According to r2SCAN meta-GGA, alpha-hexaboron monoxide has a conduction-band Fröhlich electron–phonon coupling constant of 0.119, an electron polaron binding energy of 15 meV, a polaron mass for electrons of 0.34 m0 and a mean polar LO phonon energy of 124 meV.
According to r2SCAN meta-GGA, Li3TbHo2Se6 in C2/m has a VB1–VB2 splitting of 0.01 eV.
According to r2SCAN meta-GGA, SrAuGa3 in I4mm has a Sr-site V_zz of 3.94 ×10²¹ V/m², an asymmetry parameter of the electric field gradient at Sr of 0.00, a magnitude of the Sr quadrupole coupling constant of 29.1 MHz and a frequency of the uppermost Sr NQR line of 4.85 MHz.
At the r2SCAN+U level, La2MnFeO6 in P-1 shows a Pugh ratio (K/G) of 2.90, a speed of sound (longitudinal) of 6.06 km s⁻¹, a transverse wave speed c_T of 2.94 km s⁻¹, an average elastic wave velocity v_m of 3.31 km s⁻¹, a Debye temperature of 431 K and a minimum lattice thermal conductivity of 1.3 W/(m K).